DFT results

trigonal LiSn₂F₉ (lithium tin fluoride) (P3̄c1, no. 165) by DFT (r2SCAN) -> magnetic moment 0.00 μB/formula unit
Ni(BF4)F (C2/c) by r2SCAN+U -> magnetic moment 0.00 μB/formula unit